{"formula": "Sr2AlNbO6", "sg": "Fm-3m", "case": "Sn substituting for Nb, 1 in 4", "xc": "LC-ωPBE", "remark": "doubtful", "largest local magnetic moment (spin contribution) [μB]": 0.069}
{"formula": "OsHBr6", "sg": "C2/m", "case": "at 8 GPa", "xc": "r2SCAN+SOC", "largest local magnetic moment (spin contribution) [μB]": 1.471, "maximum absolute site-resolved orbital moment m_orb [μB]": 0.039}
{"formula": "Ba3FeNb2O9", "sg": "P-3m1", "xc": "HSE06", "largest local magnetic moment (spin contribution) [μB]": 3.630}
{"formula": "VMnAl2", "case": "(110)-oriented film, about 12 Å thick", "xc": "r2SCAN", "remark": "doubtful", "largest local magnetic moment (spin contribution) [μB]": 3.364}
{"formula": "C10H14N4NiO10", "sg": "P-1", "case": "at 2 GPa", "xc": "HSE06", "largest local magnetic moment (spin contribution) [μB]": 1.751}
{"formula": "KMnF3", "case": "(100) film, about 9 Å thick, with Br for the outermost F", "xc": "PBEsol", "largest local magnetic moment (spin contribution) [μB]": 4.337}
{"formula": "Co2PdSiO4", "sg": "Fmm2", "xc": "r2SCAN", "largest local magnetic moment (spin contribution) [μB]": 2.539}
{"formula": "SrLaFeSnO6", "sg": "Pc", "case": "neutral vacant iron site, 40-atom cell", "xc": "r2SCAN", "remark": "not the ground state", "largest local magnetic moment (spin contribution) [μB]": 3.331}
{"formula": "Mg2CrTaN4", "sg": "P2/m", "case": "+1.5% uniaxial strain along [100], other dimensions held", "xc": "PBEsol", "largest local magnetic moment (spin contribution) [μB]": 2.444, "energy difference ΔE with respect to the unstrained lattice [meV atom⁻¹]": 2.865, "uniaxial stress (tension positive) [GPa]": 6.414}
{"formula": "Rb2LiMoF6", "sg": "Fm-3m", "xc": "HSE06", "largest local magnetic moment (spin contribution) [μB]": 1.991}
{"formula": "CoAu8", "sg": "I4/mmm", "case": "(100) surface, 13.0 Å film", "xc": "PBEsol", "remark": "not the ground state", "largest local magnetic moment (spin contribution) [μB]": 1.864}
{"formula": "PbRuTeO6", "sg": "P312", "case": "+1% biaxial strain in the (0001) plane", "xc": "PBEsol", "largest local magnetic moment (spin contribution) [μB]": 1.187, "energy difference ΔE with respect to the unstrained lattice [meV atom⁻¹]": 2.289, "mean in-plane stress σ∥ (positive = tensile) [GPa]": 2.587}